{"compound": "SnTi3O7", "space_group": "P2_1/m", "method": "r2SCAN", "position of the hole polaron level relative to the valence band edge [eV]": 1.56, "self-trapped hole (STH) binding energy [eV]": 0.699}
{"compound": "scandium thiophosphate", "space_group": "P-1", "method": "r2SCAN+rVV10", "position of the hole polaron level relative to the valence band edge [eV]": 0.75, "self-trapped hole (STH) binding energy [eV]": 0.08}